## KLi2As (Pmmn)
HSE06 hybrid DFT results
total magnetic moment per formula unit: 0.00 μ_B

## Ti2Ir2In (P4/mbm)
r2SCAN meta-GGA results
total magnetic moment per formula unit: 0.00 μ_B

## D03 Mn3Ga (Fm-3m)
DFT-LDA results
remark: not the ground state; doubtful
total magnetic moment per formula unit: 0.11 μ_B

## K3Ba2SrBi3 (Imm2)
r2SCAN+rVV10 results
total magnetic moment per formula unit: 0.00 μ_B